With r²SCAN+rVV10 shifted to the HSE06 gap, we obtain for Na2CeSbTe4 (space group P2/m) a refractive index at 589 nm (nearly perpendicular to the ab plane) of 2.99, a refractive index at 589 nm (at 3° from a) of 3.35 and a refractive index at 589 nm (along b) of 3.42.

Calculations on KAlTe2 (space group I4/mcm) with r²SCAN+rVV10 shifted to the HSE06 gap yield a refractive index at 589 nm (across c) of 2.53 and a refractive index at 589 nm (along c) of 2.79.

Calculations on CaMg14NiO16 (space group P4/mmm) with r²SCAN+U shifted to the HSE06 gap yield a refractive index at 589 nm (across c) of 1.73 and a refractive index at 589 nm (along c) of 1.75.

Calculations on PbBa2B6O12 (space group R-3c, rhombohedral) with r²SCAN shifted to the HSE06 gap with spin–orbit coupling yield a refractive index at 589 nm (across c) of 1.77 and a refractive index at 589 nm (along c) of 1.70.

As measured, La2O3 (P-3m1) has a refractive index of 2.03 (at 589 nm, only one index listed). As measured, La2O3 (phase not stated) has a refractive index of 1.88 (at 525 nm, approximate, for 500-550 nm). Calculations on lanthanum oxide (La2O3) (space group R-3c, rhombohedral) with r²SCAN shifted to the HSE06 gap yield a refractive index at 589 nm (across c) of 2.04 and a refractive index at 589 nm (along c) of 2.01.

With r²SCAN shifted to the HSE06 gap with spin–orbit coupling, we obtain for RaPb4S5 (space group Immm) a refractive index at 589 nm (along a) of 4.28, a refractive index at 589 nm (along b) of 4.52 and a refractive index at 589 nm (along c) of 4.10.

Calculations on sodium barium strontium arsenide (Na4Ba2SrAs4) (space group Immm, orthorhombic) with r²SCAN+rVV10 shifted to the HSE06 gap yield a refractive index at 589 nm (along a) of 3.03, a refractive index at 589 nm (along b) of 3.24 and a refractive index at 589 nm (along c) of 3.05.

Calculations on manganese rhodium tantalum oxide (MnRhTaO6) (space group P4_2nm, tetragonal) with r²SCAN+U shifted to the HSE06 gap yield a refractive index at 589 nm (across c) of 2.90 and a refractive index at 589 nm (along c) of 2.99.

With r²SCAN+rVV10 shifted to the HSE06 gap, we obtain for C10H12MoO2S4 (space group P-1) a refractive index at 589 nm (at 18° from c) of 1.93, a refractive index at 589 nm (at 16° from a) of 2.27 and a refractive index at 589 nm (nearly perpendicular to the ac plane) of 2.72.

Calculations on rubidium thallium indium oxide (Rb3TlIn2O6) (space group C2/m, monoclinic) with r²SCAN shifted to the HSE06 gap yield a refractive index at 589 nm (perpendicular to the ab plane) of 1.97, a refractive index at 589 nm (along b) of 2.08 and a refractive index at 589 nm (along a) of 2.08.

With r²SCAN+rVV10 shifted to the HSE06 gap, we obtain for LiH2At (space group Cmcm) a refractive index at 589 nm (along a) of 1.90, a refractive index at 589 nm (along b) of 1.86 and a refractive index at 589 nm (along c) of 1.92.

Calculations on Tl2GeCl2F4 (space group C2/m) with r²SCAN+rVV10 shifted to the HSE06 gap yield a refractive index at 589 nm (at 18° from c) of 1.90, a refractive index at 589 nm (along b) of 1.91 and a refractive index at 589 nm (at 13° from a) of 1.92.

With r²SCAN+rVV10 shifted to the HSE06 gap, we obtain for GaS2 (space group P-1) a refractive index at 589 nm (at 39° from b) of 2.36, a refractive index at 589 nm (at 49° from a) of 2.42 and a refractive index at 589 nm (at 31° from c) of 2.60.

With r²SCAN+rVV10 shifted to the HSE06 gap, we obtain for IrTeI (space group P2_1/m, monoclinic) a refractive index at 589 nm (perpendicular to the bc plane) of 3.58, a refractive index at 589 nm (along c) of 4.37 and a refractive index at 589 nm (along b) of 4.46.

Calculations on silver molybdenum chloride (Ag2MoCl6) (space group P-1, triclinic) with r²SCAN+U+rVV10 shifted to the HSE06 gap yield a refractive index at 589 nm (nearly perpendicular to the ac plane) of 2.01, a refractive index at 589 nm (at 41° from a) of 2.10 and a refractive index at 589 nm (at 15° from c) of 2.65.

With r²SCAN shifted to the HSE06 gap, we obtain for Zn2PuLaAs2O2 (space group P4mm, tetragonal) a refractive index at 589 nm (across c) of 3.40 and a refractive index at 589 nm (along c) of 3.26.